First-principles data

hybrid DFT (HSE06) gives BiCr₂O₈Ta (No. 65) a largest unsigned sphere-projected magnetic moment among chromium sites of 2.44 μ_B.

r²SCAN+rVV10 predicts that Br₅In₄Rb (No. 87) has an effective hole mass parallel to the ab plane of 0.77 m₀ and a hole effective mass along c of 0.32 m₀.

DFT (r2SCAN) gives Ca₂In₂Mg₂Sr (No. 166) a Ca quadrupolar coupling constant C_Q (absolute value) of 0.169 MHz, a maximum calcium nuclear quadrupole resonance (NQR) frequency of 0.036 MHz, an electric field gradient V_zz at Mg of 2.74 ×10²¹ V/m², a Mg-site field-gradient asymmetry parameter of 0.00, a Mg quadrupolar coupling constant C_Q (absolute value) of 13.2 MHz and a maximum magnesium nuclear quadrupole resonance (NQR) frequency of 3.96 MHz.

r²SCAN+rVV10 gives amorphous Hf₂₂.₇Al₁₂.₈O₆₄.₅ (remark: a learned potential made the glass) a constant-volume specific heat (harmonic approximation, 100 K) of 0.127 J g⁻¹ K⁻¹, a constant-volume specific heat (harmonic approximation, 150 K) of 0.196 J g⁻¹ K⁻¹, a constant-volume specific heat (harmonic approximation, 200 K) of 0.253 J g⁻¹ K⁻¹, a constant-volume specific heat (harmonic approximation, 250 K) of 0.297 J g⁻¹ K⁻¹, a constant-volume specific heat (harmonic approximation, 300 K) of 0.331 J g⁻¹ K⁻¹ and a constant-volume specific heat (harmonic approximation, 400 K) of 0.375 J g⁻¹ K⁻¹.